Computed values

We ran BEEF-vdW on a slab cut parallel to the (001) plane of NiBiSe (slab thickness of about 9 Å) and found that its mean density of states in a window of roughly ±0.2 eV centred on EF is 0.512 states/eV per atom.

We ran r²SCAN+rVV10 on C10H10N8 (P21/c) and found that its effective mass of electrons is 1.20 m0.

When Sr₂Ir₄Ge₃As (#115) is calculated with r²SCAN, the absorption cross section per particle volume (C_abs/V) for a small sphere immersed in water, 400 to 700 nm is 22 μm²/μm³ and the absorption cross section per particle volume (C_abs/V) for a small sphere immersed in water, 700 to 1350 nm is 5.3 μm²/μm³.

We ran r²SCAN on Sr₂PdCuAs₄ (#38) and found that its per-atom electron population of the occupied Pd(4d) states is 9.3, its DOS-weighted average of E − EF over occupied Pd 4d states is -3.65 eV, its per-atom electron population of the occupied Cu(3d) states is 9.7, its DOS-weighted average of E − EF over occupied Cu 3d states is -3.31 eV, its per-atom electron population of the occupied As(4s) states is 1.8 and its DOS-weighted average of E − EF over occupied As 4s states is -11.05 eV.

When La₂FeSbO₇ (#74) is calculated with HSE, the largest sphere-integrated Fe moment magnitude is 4.09 Bohr magnetons.

When CoIn₂Sn (#63) is calculated with r²SCAN, the Drude plasma energy ħΩ_p is 4.13 eV, the RMS Fermi velocity is 6.33 ×10⁵ m/s, the ρ0 × λ is 20.4 ×10⁻¹⁶ Ω m², the ħω_p,min is 3.74 eV, the maximum Drude plasma frequency is 4.50 eV and the ρλ product along the best axis is 19.2 ×10⁻¹⁶ Ω m².

We ran r²SCAN+rVV10 shifted to the HSE06 gap on Ba₂GeSe₂S₂ (#11) and found that its refractive index extrapolated to infinite wavelength is 2.32, its electronic dielectric constant is 5.39, its index of refraction n for 589 nm light is 2.46, its birefringence in the long-wavelength limit is 0.070, its birefringence at a wavelength of 589 nm is 0.140 and its photon energy at which the direct absorption coefficient reaches 1 μm⁻¹ is 2.73 eV.

When TiVW2 (F-43m) is calculated with r²SCAN, the Im ε_inter at ħω = 3 eV is 19 and the Im ε_inter at ħω = 5 eV is 20.

When Fe₂TiAl (#123) is calculated with r²SCAN, the mean Bader atomic volume of iron is 17.2 Å³, the mean Bader atomic volume of titanium is 10.1 Å³ and the mean Bader atomic volume of aluminum is 7.9 Å³.

When HfNbGe₂Sb₂ (#99) is calculated with r²SCAN, the E_f is -0.45 eV/atom.

We ran r²SCAN+rVV10 on amorphous As45Te29Se26 (remark: a learned potential made the glass) and found that its mass density is 4.97 g/cm^3.

When Fe₇Ni (#229) is calculated with PBEsol+SOC, the mean density of states in a window of roughly ±0.2 eV centred on EF is 0.987 states/eV per atom, the maximum spin magnetic moment on a single atom is 2.546 Bohr magnetons and the magnitude of the largest atomic orbital magnetic moment is 0.066 Bohr magnetons.

When a molybdenum atom occupying a titanium lattice site (Mo_Ti) in anatase (titanium dioxide) is calculated with HSE (remark: further charges may be stable), the no-phonon line energy for hole trapping by the defect in charge state +1 is 2.79 eV, the Franck–Condon shift for hole capture at charge +1 is 0.94 eV, the average phonon energy for hole capture in charge state +1 is 85 meV, the Huang–Rhys factor S (lower bound, hole capture, q = +1) is 11.0, the classical barrier height Eb for nonradiative h⁺ capture at q = +1 is 0.92 eV and the PL peak position for radiative hole capture by the +1 charge state is 1.85 eV.

When C₂₂H₂₀F₁₂HgN₄P₂ (#2) is calculated with r²SCAN+rVV10 shifted to the HSE06 gap, the photon energy at which the direct absorption coefficient reaches 1 μm⁻¹ is 5.07 eV, the computed energy difference ΔE (absorption onset minus band gap) is 0.32 eV, the photon energy at which the direct absorption coefficient reaches 10 μm⁻¹ is 5.12 eV, the direct-transition absorption coefficient α(589 nm) is 0.00 per μm and the ideal solar cell efficiency for a 0.5 μm thick absorber with direct absorption only is 0.0 %.

We ran r²SCAN, against HSE06's band edges on a fluorine atom occupying an oxygen lattice site (F_O) in Zr₅Ti₇O₂₄ (#7) and found that its depth of the donor charge transition level from the CBM is 0.56 eV and its distance of the deepest charge transition level from the closer band edge is 0.56 eV.

We ran r²SCAN on BeGaAlSe₄ (#82) and found that its specific heat capacity at constant volume cV (T = 298 K) is 0.367 J/g·K.